beta-Mg2P2O7 (#12) | HSE06 | calculated minimum vertical gap between the valence and conduction bands: 7.76 eV | ρ: 3.14 g cm⁻³ | energy relative to the most stable decomposition products: 6 meV atom⁻¹; vs lab value: Mg2P2O7 (monoclinic, P21/c): density = 3.058 g/cm³
LiMg4Sb3 (#166) | r2SCAN+rVV10 | V/N: 25.2 Å3/atom
InGaSeTe (R3m), sheet, 3 layers | LDA | cleavage energy: 0.19 J/m2
α′-Ag3In (#221) | r²SCAN | mean density of states in a window of roughly ±0.2 eV centred on EF: 0.283 states/eV per atom | ⟨vF⟩: 12.99 10⁵ m/s | polarization-averaged intraband plasma energy: 8.566 eV | ⟨ρλ⟩ (orientational average): 9.162 10⁻¹⁶ Ω m²
HfTaN2 (P-6m2) | r²SCAN (remark: doubtful) | ⟨vF⟩: 4.877 10⁵ m/s
CaMn2As2 (P-3m1) | r²SCAN | me*: 1.02 m₀
PtCu3 (Pm-3m), +0.75% biaxial strain in the (111) plane | r²SCAN | V/N: 12.6 Å3/atom
hcp Hf, at a pressure of 2 GPa | PBEsol | unit-cell parameter a: 3.140 Å | lattice constant c: 4.977 Å | ρ: 13.95 g cm⁻³ | mean nearest-neighbour distance: 3.079 Å | shortest Hf nearest-neighbour distance: 3.079 Å | longest Hf–X distance (X = first-shell neighbor): 3.140 Å; vs lab value: Hf (α, P63/mmc) at ambient pressure: a = 3.195, c = 5.051 Å; Hf (α, hexagonal, P63/mmc) at ambient pressure: density = 13.31 g/cm³ (293 K)